[r2SCAN meta-GGA] Ag2SiSn (space group P4/mmm): volume of the conventional unit cell = 76.59 Å³, number of formula units Z = 1
[DFT (PBEsol)] AgAu₂Y₃ (space group P4/mmm): unit cell volume = 135.5 Å³, number of atoms in the cell = 6